Compound	Space group	Method	Result
In₃Ga₂AlAs₆	P4̄m2, no. 115	DFT-PBEsol	cell volume (12 atoms) 304.5 Å³
Re₄Si₇	Cm, no. 8	DFT-r2SCAN	cell volume (Z = 4) 601.9 Å³; volume per atom 13.68 Å³